Simulation summary

ScInN2 (P3m1) by HSE06 -> calculated direct gap Eg,dir 2.211 eV
Cd6S3SeTe2 (P3m1) by PBE (remark: doubtful: the gap is so narrow that the bands may be crossed or inverted) -> calculated direct gap Eg,dir 0.015 eV
W2MoSi6 (C222) by HSE03 (remark: doubtful: the step to a band edge, which was taken from another method's bands, may not hold here) -> calculated direct gap Eg,dir 0.838 eV
AlBAs2 (P-4m2), at 6 GPa by PBEsol -> calculated direct gap Eg,dir 0.469 eV
GaP, at 1 GPa by GW (G0W0 from PBE) -> calculated direct gap Eg,dir 2.773 eV; vs lab value: GaP (zincblende, F-43m) at ambient pressure: smallest direct gap = 2.8 eV (0 K)
scheelite-type SrMoO4 (I4_1/a) by PBE -> calculated direct gap Eg,dir 3.644 eV
(10-10)-oriented h-MgO surface (P6_3/mmc), 9.1 Å slab by HSE06 -> calculated direct gap Eg,dir 4.453 eV; vs lab value: bulk MgO (Fm-3m): band gap = 7.6 eV
alpha-NaFeO2-type NaInO2, constrained to the CuInO2 lattice by LDA -> calculated direct gap Eg,dir 1.240 eV; vs lab value: unstrained NaInO2 (R-3m): band gap = 3.9 eV (powder)